Crystal, Symmetry, Functional, Result
La4SbAs2S, "Imma, #74", r2SCAN+rVV10, reflectance (450 nm) 32 %; reflectance (550 nm) 31 %; reflectance (633 nm) 32 %; reflectance (650 nm) 32 %
CaSnB, P-6m2, DFT (r2SCAN), states at the Fermi level 0.31 per eV per atom